Calculated properties

LaNiO2 (P4/mmm) | WC | cell volume (4 atoms): 51.11 Å³
tin tetrafluoride (I4_1md, #109) | PBEsol (remark: doubtful) | cell volume V (Z = 4): 277.7 Å³
Hg3SnF6 (R-3, #148) | r2SCAN | cell volume V (hexagonal axes): 536.4 Å³ | number of formula units Z: 3
bismuth selenoiodide (P3m1, #156) | r2SCAN | cell volume V (3 atoms): 109.7 Å³
LiBaGe2 (Pnma) | r2SCAN | cell volume (16 atoms): 411.0 Å³
VTaC2 (P-6, #174) | PBEsol | unit cell volume (12 atoms): 125.6 Å³
ScZr5 (P-62m) | HSE06 | cell volume (6 atoms): 141.5 Å³
Sr6Ac2O9 (P-31m) | r2SCAN | unit-cell volume: 319.6 Å³ | number of atoms in the cell: 17
Ac2AsTe (P6_3/mmc, #194) | PBEsol | unit-cell volume (Z = 2): 275.0 Å³
MoO2(OH)2·H2O (C2, #5) | r2SCAN+D4 | unit cell volume: 209.4 Å³ | number of formula units Z: 2
ThB2C (R-3m, #166) | r2SCAN | unit-cell volume (hexagonal axes, 36 atoms): 446.4 Å³
In2Ga2P3As (P-4m2, #115) | GFN1-xTB (tight binding) | unit-cell volume: 195.3 Å³ | number of atoms in the cell: 8
Y3GePo2 (P-3m1, #164) | r2SCAN | volume of the conventional unit cell: 179.4 Å³ | number of atoms in the cell: 6 | volume per atom: 29.90 Å³
Li2Te (P4/nmm) | r2SCAN+rVV10 | unit-cell volume (Z = 2): 127.6 Å³ | volume per atom: 21.27 Å³
Cu4Hg2Ge2Te3S5 (Pm, #6) | r2SCAN | unit cell volume: 368.9 Å³ | number of formula units Z: 1
W2Mo2S7Se (P3m1, #156) | rev-vdW-DF2 | unit-cell volume (12 atoms): 219.1 Å³ | volume per atom: 18.26 Å³
beta-Ca3Al2N4 | r2SCAN | cell volume: 477.0 Å³ | number of atoms in the cell: 36
ReOs3Ir3 (P6_3/m, #176) | r2SCAN | unit cell volume (Z = 2): 198.0 Å³
LaRhCo2 (R-3m) | r2SCAN | unit cell volume (hexagonal axes, 12 atoms): 230.2 Å³
LiBa4B3N6 (Im-3m, #229) | HSE06 | cell volume V: 482.2 Å³ | number of formula units Z: 2
Sc3Sn7 (Cmmm) | r2SCAN | unit cell volume: 474.8 Å³ | number of atoms in the cell: 20 | volume per atom: 23.74 Å³
MgAuCd (I4mm, #107) | PBEsol | cell volume V: 110.0 Å³ | number of formula units Z: 2
VW2N3 (Cm, #8) | PBEsol | unit-cell volume (Z = 2): 114.3 Å³
Ti2Nb2CN3 (I4/mmm, #139) | PET-OMat-S (machine-learned potential) | unit cell volume (Z = 2): 168.7 Å³ | volume per atom: 10.54 Å³
DyTi2Co2 (I4/mmm, #139) | SevenNet-0 (machine-learned potential) (remark: doubtful: it relaxed to a cell whose proportions differ from the given one's by over 8%) | volume of the conventional unit cell (10 atoms): 167.5 Å³
MoPt2 (Immm, #71) | PBEsol | unit cell volume: 89.17 Å³ | number of atoms in the cell: 6 | volume per atom: 14.86 Å³
θ-CuGa2 (P4/mmm) | PBE | volume of the unit cell: 48.26 Å³ | number of formula units Z: 1
CaReO3 (Cmcm, #63) | r2SCAN | conventional cell volume (40 atoms): 552.0 Å³ | volume per atom: 13.80 Å³
Rh3ReAs4 (Pm, #6) | HSE06 | cell volume V (Z = 1): 122.6 Å³ | volume per atom: 15.32 Å³
LuAuSe2 (P2_1/c, #14) | r2SCAN+rVV10 | volume of the unit cell: 390.1 Å³ | number of atoms in the cell: 16 | volume per atom: 24.38 Å³
Lu2GaScO6 (P-6m2, #187) | MACE-MPA-0 (machine-learned potential) | unit cell volume: 126.7 Å³ | number of formula units Z: 1
BaPdGa (P-6m2, #187) | HISS | conventional cell volume (3 atoms): 82.91 Å³